Computed values

Compound, Symmetry, Functional, Unit-cell volume (Z = 4) [Å³]
In2S, Cmcm, BEEF-vdW, 335.8